{"compound": "Al2VSe4", "space_group": "P-3m1", "method": "r2SCAN+rVV10", "bulk modulus [GPa]": 37}
{"compound": "baddeleyite (zirconium(IV) oxide)", "system": "Ni_Zr defect", "method": "r2SCAN with HSE06 band edges", "spectral width of the emission at T = 300 K (e⁻ capture, initial q = -1) [eV]": 0.67}
{"compound": "C17H11Cl2N3Zn", "space_group": "P-1", "method": "r2SCAN+rVV10", "energy offset between the first and second valence bands [eV]": 0.24}
{"compound": "RuPdSi4", "space_group": "R-3m", "method": "hybrid DFT (HSE06)", "remark": "doubtful: it includes the strain energy of another functional's geometry", "ΔE_f [eV atom⁻¹]": -0.3}
{"compound": "YCo2Si", "space_group": "Cmcm", "method": "DFT (r2SCAN)", "mass density [g/cm3]": 6.32, "energy above the convex hull of competing phases [meV/atom]": 24, "atomization energy per atom [eV atom⁻¹]": 5.08, "DOS(E_F) [per eV per atom]": 0.46}
{"compound": "HfAl8", "space_group": "I4/mmm", "method": "DFT (r2SCAN)", "hyperbolic bandwidth [eV]": 0.00, "average imaginary part of the interband relative permittivity (800–2500 nm)": 102}
{"compound": "C29H32N4O4", "space_group": "I-4", "method": "r2SCAN+rVV10", "occupation n_2p per C atom": 2.7, "band center ε_2p − E_VBM of occupied C states [eV]": -5.52, "occupation n_1s per H atom": 0.6, "band center ε_1s − E_VBM of occupied H states [eV]": -6.54, "occupation n_2p per O atom": 4.2, "band center ε_2p − E_VBM of occupied O states [eV]": -5.06}
{"compound": "Y4SbPS2", "space_group": "P2/m", "method": "DFT (r2SCAN)", "V_zz at the Sb nucleus [×10²¹ V/m²]": 1.68, "EFG asymmetry parameter η at the Sb site": 0.43, "absolute value of the nuclear quadrupole coupling constant of antimony [MHz]": 22.1, "frequency of the uppermost Sb NQR line [MHz]": 6.40, "V_zz at the P nucleus [×10²¹ V/m²]": 0.82, "EFG asymmetry parameter η at the P site": 0.26}
{"compound": "NiRhF6", "space_group": "R-3", "method": "DFT (r2SCAN)", "spontaneous magnetization [T]": 0.37}
{"compound": "clinopyroxene ZnSiO3", "space_group": "C2/c", "system": "at 600 K", "method": "DFT (r2SCAN)", "percentage ratio of third-order to harmonic forces under classical thermal sampling": 19, "four-phonon percentage of the total scattering rate of heat-carrying phonons": 28, "percent of lattice heat conduction due to interband phonon tunneling": 40}
{"compound": "C4H5N5O2", "space_group": "P2_1/c", "method": "r2SCAN+SOC", "VB spin splitting [meV]": 0.00, "valence-band spin-splitting constant [eV Å]": 0.00, "magnitude of the conduction-band spin splitting [meV]": 0.00, "spin-splitting coefficient α for conduction electrons [eV Å]": 0.00}
{"compound": "CaPdSn4", "space_group": "P2_1/m", "method": "DFT (r2SCAN)", "V_zz at the Ca nucleus [×10²¹ V/m²]": -0.72, "EFG asymmetry parameter η at the Ca site": 0.74, "absolute value of the nuclear quadrupole coupling constant of calcium [MHz]": 0.713, "frequency of the uppermost Ca NQR line [MHz]": 0.144, "V_zz at the Pd nucleus [×10²¹ V/m²]": 1.04, "EFG asymmetry parameter η at the Pd site": 0.27}